First-principles data

AlIr$_{5}$ (#65), platinum dopant on an iridium site (site 1 of 3), 1 in 30
functional: r²SCAN
energy of substitution: -0.24 eV

PbLiRbCl$_{6}$ (#149), neutral interstitial krypton, 27-atom cell
functional: r²SCAN
calculated max. energy gap near E$_{F}$: 4.420 eV
calculated highest occupied to lowest unoccupied eigenvalue gap: 2.051 eV